Li2FePuO6 in R3 | r2SCAN+U | mh* (ab plane): 4.6 m_0 | hole effective mass along the c axis: 2.3 m_0
Nd3VO4Se3 in Pm | DFT (r2SCAN) | mh* along a: 2.5 m_0 | effective hole mass parallel to b: 7.8 m_0
BaGeP₂ in #15 | r2SCAN+rVV10 | effective hole mass parallel to b: 0.92 m_0 | mh at 3° to the (100) plane normal: 0.93 m_0 | effective hole mass along a direction tilted 3° from the c axis: 3.8 m_0
RbK₂AgO in #123 | r2SCAN+rVV10 | mh* (ab plane): 14 m_0 | hole effective mass along the c axis: 0.61 m_0
Fr4HgSb2 in R-3m | r2SCAN+rVV10 | mh* (ab plane): 1.1 m_0 | hole effective mass along the c axis: 1.2 m_0
C₆H₈Cl₂N₄ in #15 | r2SCAN+rVV10 | hole effective mass along the c axis: 1.4 m_0 | effective hole mass parallel to b: 2.0 m_0 | mh* normal to the bc plane: 38 m_0
Tl2ZnGeTe4 in I-42m | r2SCAN+rVV10 | mh* (ab plane): 0.33 m_0 | hole effective mass along the c axis: 3.6 m_0
C₅H₄N₂O₂ in #62 | r2SCAN+rVV10 | mh* along a: 1.3 m_0 | hole effective mass along the c axis: 13 m_0 | effective hole mass parallel to b: 34 m_0
K2BaFeO4 in I-4 | r2SCAN+U | mh* (ab plane): 20 m_0 | hole effective mass along the c axis: 28 m_0
K2LiVBr6 in C2/m | r2SCAN+U+rVV10 | effective hole mass parallel to b: 4.9 m_0 | effective hole mass along a direction tilted 9° from the c axis: 5.9 m_0 | mh at 9° to the (100) plane normal: 14 m_0
C₁₄H₈O₂N₂Br₂ in #2 | r2SCAN+rVV10 | hole mass 10° off [11̄0]: 0.79 m_0 | hole mass 15° off [110]: 1.2 m_0 | hole effective mass at 11° from the normal to the ab plane: 5.7 m_0
KLaPdO₃ in #12 | DFT (r2SCAN) | effective hole mass parallel to b: 1.2 m_0 | hole effective mass along the c axis: 12 m_0
CsBiBe₂Br₈ in #148 | r2SCAN+rVV10 | mh* (ab plane): 6.5 m_0 | hole effective mass along the c axis: 4.5 m_0
C₁₀H₈CoN₂O₆V₂ in #2 | r2SCAN+rVV10 | hole mass 12° off [110]: 18 m_0 | hole mass 12° off [11̄0]: 32 m_0
K2LiCdCl5 in Cmc21 | r2SCAN+rVV10 | mh* along a: 1.6 m_0 | hole effective mass along the c axis: 24 m_0
InF in P63/m | r2SCAN+rVV10 | mh* (ab plane): 1.0 m_0 | hole effective mass along the c axis: 0.22 m_0
alpha-LiAlH4 in P21/c | DFT (r2SCAN) | effective hole mass along a direction tilted 12° from the c axis: 0.73 m_0 | effective hole mass parallel to b: 1.0 m_0 | mh at 12° to the (100) plane normal: 2.3 m_0
MgCoO₃ in #62 | r2SCAN+U | mh* along a: 1.8 m_0 | effective hole mass parallel to b: 3.3 m_0 | hole effective mass along the c axis: 3.4 m_0
CuNiF4 in Pc | r2SCAN+U | hole effective mass along the c axis: 7.4 m_0 | effective hole mass parallel to b: 11 m_0
Mg3Ti9O20 in P1 | r2SCAN+U | effective hole mass along a direction tilted 10° from the c axis: 16 m_0 | mh at 15° to the (100) plane normal: 47 m_0
C₁₆H₁₅FN₂O₄ in #2 | r2SCAN+rVV10 | effective hole mass mh parallel to [101]: 15 m_0
K₅NaF₆ in #12 | DFT (r2SCAN) | hole mass 11° off [101̄]: 7.8 m_0 | hole mass 11° off [101]: 9.1 m_0 | effective hole mass parallel to b: 9.5 m_0
RbPrBeF₆ in #11 | DFT (r2SCAN) | effective hole mass parallel to b: 8.2 m_0 | effective hole mass along a direction tilted 17° from the c axis: 15 m_0 | mh at 17° to the (100) plane normal: 37 m_0
PbEr₂S₄ in #62 | DFT (r2SCAN) | effective hole mass parallel to b: 1.4 m_0 | hole effective mass along the c axis: 1.7 m_0 | mh* along a: 2.7 m_0